Calculated properties

crystal & symmetry & system & theory & remark & result \\
\hline
LaPO$_{4}$ & Pnma & - & DFT (r2SCAN) & - & average electron effective mass 13.00 m₀ \\
HoOsB2 & Pnma & - & DFT (r2SCAN) & - & DOS at the Fermi level 0.36 per eV per atom \\
ScGa4AlAs6 & P3m1 & - & DFT (PBEsol) & - & lowest zone-centre optic mode frequency (negative when imaginary) 16.41 cm⁻¹ \\
PdTe/ZnSe(001) Schottky junction & - & - & r2SCAN with HSE06 band edges & this method failed its lab check & Schottky barrier height for electrons 1.68 eV; Schottky barrier height for holes 0.61 eV \\
TaS$_{2}$ & P6$_{3}$/mmc & layer: kind 2 of 2 & r2SCAN+rVV10 & - & layer exfoliation energy 24.2 meV/Å^2; energy per atom required to isolate a layer from the bulk 78 meV/atom; monolayer ionization potential 6.13 eV \\
MnAlSn & I4mm & - & DFT (PBEsol) & - & arithmetic mean of the Voigt and Reuss shear moduli 89.61 GPa; polycrystalline Young's modulus (Hill) 220.8 GPa; elastic modulus C$_{11}$ 235.5 GPa; elastic modulus C$_{12}$ 83.94 GPa; elastic modulus C$_{13}$ 100.7 GPa \\
InPS2 & R-3m & - & DFT (r2SCAN) & - & volumetric mass density 3.837 g/cc; avg. NN distance r$_{NN}$ 2.403 Å; cell length a 3.694 Å; lattice constant c 23.07 Å; ⟨d$_{NN}$⟩ (P site, 2-fold coordination) 2.333 Å \\
KNiIO$_{6}$ & P312 & n-type conduction & r2SCAN + SOC & The electrons are so heavy that they may hop rather than move in bands, which the calculation assumes & S at carrier concentration 1e+18 cm⁻³ and T = 600 K -812 μV/K; S at carrier concentration 1e+19 cm⁻³ and T = 600 K -614 μV/K; S at carrier concentration 1e+20 cm⁻³ and T = 600 K -415 μV/K; S at carrier concentration 1e+21 cm⁻³ and T = 600 K -216 μV/K \\